Computed values

Calculations on SmB2C2 [P4/mbm, tetragonal] with r²SCAN yield a volume of the conventional unit cell of 107.4 Å³ and a number of atoms in the cell of 10.